First-principles data

KSbO3-type La3Ir3O11, double counting: following, kelvin: 600 | r2SCAN+DMFT at 600 K | minimum of the magnetic-ion character at the VBM and at the CBM (DMFT, 0 if gapless or if the gap is set by a wide band): 0.00 %
Ti3MoN4 [Pm-3m] | r2SCAN+DMFT at 600 K with a fixed double counting | minimum of the magnetic-ion character at the VBM and at the CBM (DMFT, 0 if gapless or if the gap is set by a wide band): 0.00 %